Within GGA-PBEsol, AuI4K5 (C2/m, No. 12) is found to have a computed bandgap energy of 3.4 eV. BaYAgTe3 (Cmcm) was studied in r2SCAN + SOC (remark: The undoped crystal's own electrons and holes change the coefficient by 10 μV/K or more up to 10¹⁸ per cm³ at 900 K, and the second set's often at heavier doping and lower temperature too. Those values hang on the gap, and on giving electrons and holes the same relaxation time. r2SCAN usually makes a gap too narrow. HSE06 gives these bands a gap of 1.09 eV), where its intrinsic S at T = 600 K (DOS scattering model) equals 278 μV/K and its intrinsic S at T = 900 K (DOS scattering model) equals 119 μV/K. Au6Ba2SbSn (C2/m, No. 12) was studied in r²SCAN, where its bare plasma frequency ω_pl equals 4.22 eV, its square root of the mean-square Fermi velocity equals 7.20 ×10⁵ m/s, its ρ_0 × λ equals 21.4 ×10⁻¹⁶ Ω m², its ω_p,min equals 2.88 eV, its largest principal value of ω_p equals 5.66 eV and its resistivity–mean free path product along the best axis equals 13.2 ×10⁻¹⁶ Ω m². Cl2I4Rb2Ti (C2/m, No. 12) was studied in r2SCAN+rVV10, where its electron effective mass m* equals 2.70 m_0. Within HSE06 + SOC, the Hg0.0625Cd0.8125Mg0.125Se/AlSb heterojunction, (110) orientation, at the in-plane lattice constant of Hg0.125Zn0.875Te is found to have a valence band offset ΔE_v (positive if lower in AlSb) of -1.242 eV, a computed band gap E_g of Hg0.0625Cd0.8125Mg0.125Se of 1.426 eV and a computed band gap E_g of AlSb of 1.506 eV. Within r2SCAN+U, Mn4O8Sr (C2/m, No. 12) is found to have a mean phonon frequency ⟨ω⟩ for Sr atoms of 118 cm^-1, a mean phonon frequency ⟨ω⟩ for Mn atoms of 311 cm^-1 and a mean phonon frequency ⟨ω⟩ for O atoms of 464 cm^-1. Within GGA-PBEsol, PtAu5 (Cmmm) is found to have a lowest ω_opt(Γ) (< 0 if imaginary) of 78.56 cm^-1. Ni4PdPt5 (Pmmm) was studied in r²SCAN, where its μ_0M_s equals 0.50 T and its electron spin polarisation at ε_F equals -56 %. Within r2SCAN+U and HSE06, Ag2F6Mn (P-3, No. 147) is found to have a maximum polar-mode LO frequency ω_LO of 659 cm^-1. AgCs4I3 (Cmmm, No. 65) was studied in r2SCAN+rVV10 shifted to the HSE06 gap, where its zero-frequency electronic refractive index equals 1.83, its ion-clamped dielectric constant equals 3.37, its n at 589 nm equals 1.99, its long-wavelength refractive-index anisotropy equals 0.013, its birefringence at 589 nm equals 0.066 and its photon energy hν at the 1 per micron onset of direct absorption equals 2.68 eV. AgAu3In4La2 (P-4m2, No. 115) was studied in r²SCAN, where its volume-specific absorption cross-section σ_abs/V of a small sphere in H₂O (400–700 nm) equals 21 μm²/μm³ and its volume-specific absorption cross-section σ_abs/V of a small sphere in H₂O (700–1350 nm) equals 6.6 μm²/μm³. NH4Be2(BO3)F2 (R3) was studied in r2SCAN+rVV10, where its 11 component of the elastic stiffness tensor in Voigt notation equals 243 GPa, its 12 component of the elastic stiffness tensor in Voigt notation equals 69.9 GPa, its 13 component of the elastic stiffness tensor in Voigt notation equals 23.0 GPa, its 33 component of the elastic stiffness tensor in Voigt notation equals 34.6 GPa, its 44 component of the elastic stiffness tensor in Voigt notation equals 22.0 GPa and its 14 component of the elastic stiffness tensor in Voigt notation equals 10.8 GPa.